Crystal, Symmetry, Method, "Electrical resistivity due to phonon scattering at room temperature along the least resistive direction, with spin-orbit interaction [μΩ-cm]", Ratio of the largest to the smallest principal resistivity with spin-orbit coupling (SOC), ρph(77 K) from Ziman's formula (SOC included) [μΩ-cm], Temperature coefficient of the phonon-limited resistivity at room temperature with spin-orbit coupling [% per K], Drude electron collision time at room temperature with spin-orbit effects included [fs], PBEsol+SOC intraband plasma frequency [eV]
MgIr₄Al₃, Im3̄m, PBEsol, 2.05, 1, 0.28, 0.39, 79.1, 5.49